Simulation summary

hexagonal titanium iridium selenide Ti₆IrSe₂ [No. 189] / DFT-r2SCAN / average atomic basin volume of titanium from Bader analysis: 12.0 Å³ / average atomic basin volume of iridium from Bader analysis: 27.0 Å³ / average atomic basin volume of selenium from Bader analysis: 23.2 Å³